Calculated properties

We ran r²SCAN on B2 TmCd and found that its volume of the unit cell (Z = 1) is 49.40 Å³. When B5AlSb6 (Cm, monoclinic) is calculated with PBEsol, the unit cell volume is 470.9 Å³ and the number of atoms in the cell is 24. We ran r²SCAN on BaZn5Ga7 (Imm2, orthorhombic) and found that its cell volume (Z = 2) is 474.2 Å³. When HgZn3Te4 (P-43m) is calculated with PBEsol, the unit cell volume (8 atoms) is 235.5 Å³ and the volume per atom is 29.44 Å³. When MgFe6Ge6 (P6/mmm, hexagonal) is calculated with r²SCAN, the volume of the unit cell is 179.9 Å³ and the number of formula units Z is 1. We ran PBEsol on LaYAl2O6 (I-42m, tetragonal) and found that its cell volume (20 atoms) is 208.4 Å³. When Ta3NbAs4Se4 (Pm, monoclinic) is calculated with r²SCAN, the volume of the unit cell is 232.1 Å³ and the number of formula units Z is 1. We ran r2SCAN+rVV10 on CsZn4As3 (P4/mmm, tetragonal) and found that its cell volume is 181.8 Å³ and its number of formula units Z is 1.